SCAN+rVV10 gives NiPd3In8 (Pm-3m) a mixing enthalpy with respect to Fm-3m PdIn2 and Fm-3m NiIn2 of 2.889 meV/atom.